DFT results

formula	symmetry	system	theory	remark	result
rhombohedral yttrium sesquisulfide (Y$_{2}$S$_{3}$)	No. 166	-	r²SCAN+rVV10	-	K$_{0}$ 35 GPa
Zr2NbCN2	P-3m1	Si substituting for C, 25% Si	MS-PBEl	-	density of electronic states g(E) within roughly 0.4 eV on either side of the Fermi level 0.333 states/eV per atom
orthorhombic AgHg$_{2}$O$_{5}$N	No. 62	-	r²SCAN + spin-orbit coupling	-	r2SCAN band gap with spin-orbit coupling 0.88 eV
cubic iron mononitride (FeN)	No. 216	-	PBEsol+U	-	total (electronic + ionic) dielectric constant 21.9
tetragonal AlPt$_{6}$La$_{2}$B	No. 107	-	r2SCAN	-	interband imaginary permittivity ε″ at 3 eV 15; interband imaginary permittivity ε″ at 5 eV 6.8
tetragonal AuPd$_{2}$Mn$_{3}$	No. 123	-	r2SCAN	-	absolute local spin moment on Mn including SOC 4.14 μB
amorphous Ga$_{0.39}$Sn$_{0.34}$Zn$_{0.27}$O$_{x}$	-	-	r²SCAN+rVV10	a learned potential made the glass	high-frequency dielectric constant ε$_{∞}$ 4.07; total static dielectric constant 14.1
La2ZrS5	Pnma	holes	HSE06 + spin-orbit coupling	-	maximum power factor divided by relaxation time at 300 K 4.5 ×10¹⁰ W/(m K² s); maximum power factor divided by relaxation time at 600 K 13 ×10¹⁰ W/(m K² s); maximum power factor divided by relaxation time at 900 K 22 ×10¹⁰ W/(m K² s)
tetragonal Pd$_{6}$NbMg	No. 123	-	r2SCAN	-	unscreened Drude ħω_p 3.46 eV; lowest of the three principal unscreened plasma energies 2.36 eV; lowest bulk plasmon energy 8.94 eV; solar absorptance α$_{s}$ (opaque) 39 %; visible light transmittance of a 10 nm film 12 %; hyperbolic bandwidth 0.07 eV
orthorhombic Ir$_{3}$Rh$_{3}$Ti$_{2}$	No. 47	-	r2SCAN	-	interband imaginary permittivity ε″ at 0.5 eV 43; interband imaginary permittivity ε″ at 0.75 eV 32; interband imaginary permittivity ε″ at 1 eV 44; interband imaginary permittivity ε″ at 1.25 eV 44; interband imaginary permittivity ε″ at 1.5 eV 28; interband imaginary permittivity ε″ at 2 eV 43
monoclinic PuKRb$_{2}$Cl$_{6}$	No. 14	-	r²SCAN+U	-	depth of the opposite-spin VBM below the overall VBM 1.98 eV; opposite-spin CBM relative to the overall CBM 1.67 eV
monoclinic AuAsF$_{6}$	No. 15	-	r2SCAN	-	VB1–VB2 splitting 0.00 eV